DFT results

We ran r2SCAN+D3(BJ) on Zr₂TiN₃ (Immm, no. 71) and found that its unit cell volume (Z = 2) is 133.8 Å³ and its volume per atom is 11.15 Å³.
When Sc₃CoAu₂ (P4/mmm, no. 123) is calculated with DFT-LDA, the volume of the conventional unit cell is 101.3 Å³ and the number of atoms in the cell is 6.
When Cd₂Hg₂S₃Se (Pmm2, no. 25) is calculated with AM05, the cell volume V is 210.1 Å³ and the number of atoms in the cell is 8.
We ran r2SCAN meta-GGA on Ra₂PdAu (P2₁/m, no. 11) and found that its unit cell volume (Z = 2) is 277.3 Å³ and its volume per atom is 34.66 Å³.
We ran PET-OMat-S (machine-learned potential) on paraelectric hexagonal YMnO₃ and found that its cell volume V is 128.8 Å³, its number of atoms in the cell is 10 and its volume per atom is 12.88 Å³.
We ran r2SCAN meta-GGA on Nb₂CuBe₃ (R3̄m, no. 166) and found that its cell volume V (hexagonal axes) is 216.5 Å³ and its number of atoms in the cell is 18.
When KUS₃ (Pnma, no. 62) is calculated with r2SCAN meta-GGA, the cell volume (Z = 4) is 543.0 Å³.
We ran r2SCAN meta-GGA on WP2 (C2/m) and found that its unit cell volume is 176.4 Å³, its number of formula units Z is 4 and its volume per atom is 14.70 Å³.
We ran r2SCAN meta-GGA on TiMoGeC₃ (P3m1, no. 156) and found that its conventional cell volume (12 atoms) is 151.8 Å³.
When Co₂FeGa (Fm3̄m, no. 225) is calculated with B3LYP, the unit-cell volume is 190.7 Å³ and the number of formula units Z is 4.
When fluorite TiO2 (Fm-3m) is calculated with LAK, the cell volume V (Z = 4) is 113.3 Å³.
We ran HSE06 hybrid DFT on fergusonite YNbO4 (C2/c) and found that its cell volume is 292.9 Å³, its number of formula units Z is 4 and its volume per atom is 12.21 Å³.